Calculated properties

Q: What does r2SCAN+U give for KMgMoF6 (Imma)?
A: The electron effective mass along the b axis is 0.54 m0, the c-axis electron effective mass is 1.4 m0 and the electron effective mass along [100] is 1.6 m0.

Task: estimate the r2SCAN+rVV10 result for C12H14AgN3O3S (Pc).
Answer: effective mass of electrons at an angle of 10° to the normal of the (100) plane 1.8 m0 and electron effective mass at 10° from the c axis 5.7 m0

Q: What does r2SCAN+U give for Ca2 Mn1 Nb1 O6 (P21/c)?
A: The m_e* at 2° from the ab-plane normal is 0.40 m0, the electron effective mass along the b axis is 0.87 m0 and the m_e* (2° from [100]) is 0.93 m0.

Q: What does r2SCAN+rVV10 give for Rb1 Se4 Tl2 V1 (I-42m)?
A: The m_n* parallel to the (001) plane is 1.7 m0 and the c-axis electron effective mass is 6.3 m0.

Task: estimate the r2SCAN+U result for Na5NiO2(CO3) (Pmm2).
Answer: electron effective mass along the b axis 0.61 m0, electron effective mass along [100] 0.84 m0 and c-axis electron effective mass 1.1 m0

Q: What does r²SCAN give for Ge2 O6 Ti1 (C2/c)?
A: The electron effective mass at 3° from the c axis is 2.9 m0, the electron effective mass along the b axis is 3.2 m0 and the effective mass of electrons at an angle of 3° to the normal of the (100) plane is 3.4 m0.

Q: What does r²SCAN give for Cd1 Fr1 Li1 O2 (C2/m)?
A: The electron effective mass along the b axis is 0.24 m0, the effective mass of electrons at an angle of 17° to the normal of the (100) plane is 0.27 m0 and the electron effective mass at 17° from the c axis is 0.39 m0.

Q: What does r²SCAN give for Bi1 O6 Sb1 Sr1 (P-31c)?
A: The m_n* parallel to the (001) plane is 0.44 m0 and the c-axis electron effective mass is 0.74 m0.

Task: estimate the r²SCAN result for ordered NaBr0.2Cl0.8 (R-3m).
Answer: m_n* parallel to the (001) plane 0.40 m0 and c-axis electron effective mass 0.39 m0

Q: What does r2SCAN+rVV10 give for Ba1 Ge3 Se4 (Pm)?
A: The electron effective mass along the b axis is 0.19 m0, the m_e* (4° from [100]) is 0.26 m0 and the m_e* at 4° from the ab-plane normal is 5.0 m0.

Q: What does r²SCAN give for Li4Tm3ScSe8 (R-3m)?
A: The m_n* parallel to the (001) plane is 0.58 m0 and the c-axis electron effective mass is 0.83 m0.

Task: estimate the r2SCAN+rVV10 result for Au1 Bi3 S5 (C2/m).
Answer: electron effective mass along the b axis 0.20 m0, electron effective mass along a direction 19° from [101] 0.30 m0 and electron effective mass along a direction 11° from [10−1] 1.3 m0

Q: What does r2SCAN+rVV10 give for Ag1 Pu1 Rb1 S3 (P21/m)?
A: The [101]-direction electron mass is 2.8 m0 and the electron effective mass along the b axis is 6.7 m0.

Task: estimate the r²SCAN result for La2 N2 Te2 Zr1 (I4/mmm).
Answer: m_n* parallel to the (001) plane 0.24 m0

Q: What does r²SCAN give for Cl6 Li1 Mg1 Y1 (P-31c)?
A: The m_n* parallel to the (001) plane is 2.0 m0 and the c-axis electron effective mass is 10 m0.

Q: What does r2SCAN+rVV10 give for C14H20O3 (P-1)?
A: The m_e* (3° from [100]) is 1.7 m0 and the m_e* at 3° from the ab-plane normal is 7.2 m0.

Task: estimate the r²SCAN result for Mo2 Na1 O8 Sc1 (P-3m1).
Answer: m_n* parallel to the (001) plane 1.1 m0 and c-axis electron effective mass 17 m0

Q: What does r2SCAN+rVV10 give for Np1 Rb3 Se8 Y3 (R-3m)?
A: The m_n* parallel to the (001) plane is 2.8 m0.

Task: estimate the r2SCAN+rVV10 result for As1 Cd2 Cs2 P1 (P4mm).
Answer: m_n* parallel to the (001) plane 0.19 m0 and c-axis electron effective mass 1.3 m0

Task: estimate the r2SCAN+rVV10 result for Pu1 Te6 Tl3 Y2 (C2/m).
Answer: electron effective mass along the b axis 10 m0 and electron effective mass along [100] 12 m0

Task: estimate the r2SCAN+rVV10 result for Ca1 Cu1 Gd1 Te3 (Cmcm).
Answer: electron effective mass along [100] 0.26 m0, electron effective mass along the b axis 1.2 m0 and c-axis electron effective mass 3.5 m0

Task: estimate the r²SCAN result for Cu2 O2 Pr1 S2 Y1 (P4mm).
Answer: m_n* parallel to the (001) plane 0.35 m0 and c-axis electron effective mass 0.67 m0

Task: estimate the r2SCAN+rVV10 result for C9H10AgNO3 (P21).
Answer: m_e* (22° from [100]) 3.9 m0, electron effective mass along the b axis 4.7 m0 and electron effective mass along a direction 11° from [101] 5.5 m0

Q: What does r2SCAN+rVV10 give for Rb3Nb2Br9 (P63/mmc)?
A: The m_n* parallel to the (001) plane is 26 m0 and the c-axis electron effective mass is 9.1 m0.